Calculated properties

## crystalline MoWN₂/amorphous HfSiO₄ stack, with 2 interfacial O atoms per nm²
r2SCAN with HSE06 band edges results
remark: a learned potential made the glass; doubtful
hole Schottky barrier: 4.17 eV